## Ti3GeN in Cmcm
DFT-r2SCAN results
volume of the conventional unit cell (Z = 4): 267.2 Å³
volume per atom: 13.36 Å³

## hafnium oxide HfO2 in P6_3/mmc
DFT-r2SCAN results
volume of the conventional unit cell: 62.16 Å³
number of atoms in the cell: 6

## GaAlPAs in Pmm2
SCAN results
volume of the conventional unit cell (4 atoms): 86.50 Å³
volume per atom: 21.63 Å³

## potassium sodium nickel fluoride KNaNiF6 in F-43m
r²SCAN+U results
volume of the conventional unit cell (Z = 4): 474.5 Å³

## yttrium selenide Y2Se3 in Fddd
HSE06+D3 results
volume of the conventional unit cell: 2187 Å³
number of formula units Z: 16

## Fe3NiRh2 intermetallic in Cmmm
DFT-r2SCAN results
volume of the conventional unit cell: 308.2 Å³
number of formula units Z: 4

## Fr3HCl2 in P-3m1
DFT-r2SCAN results
volume of the conventional unit cell: 253.6 Å³
number of atoms in the cell: 6

## C10H24P2O4 in C2/m
PET-MAD-S 1.6+D3(BJ) (machine-learned potential) results
volume of the conventional unit cell (Z = 2): 738.0 Å³

## MoWPt8 in P4/m
LAK results
volume of the conventional unit cell: 158.2 Å³
number of atoms in the cell: 10

## Mg4SnTe5 in Immm
DFT-r2SCAN results
volume of the conventional unit cell: 553.8 Å³
number of formula units Z: 2

## silver rhodium sulfide AgRhS2 in R-3m
r²SCAN+rVV10 results
volume of the conventional unit cell (hexagonal axes, Z = 3): 228.6 Å³

## AuSn4Sb in R-3m
r²SCAN+SOC results
volume of the conventional unit cell (hexagonal axes): 506.2 Å³
number of formula units Z: 3

## RuCoAl2 intermetallic in P4/mmm
SevenNet-l3i5 (machine-learned potential) results
volume of the conventional unit cell: 50.76 Å³
number of formula units Z: 1

## double perovskite Ba2LuTaO6
rSCAN results
volume of the conventional unit cell (40 atoms): 591.0 Å³
volume per atom: 14.78 Å³

## Sc4Pt2AgAu intermetallic in R-3m
DFT-r2SCAN results
volume of the conventional unit cell (hexagonal axes): 445.4 Å³
number of atoms in the cell: 24

## Ti6VNi5 in P2/m
DFT-r2SCAN results
volume of the conventional unit cell: 164.6 Å³
number of atoms in the cell: 12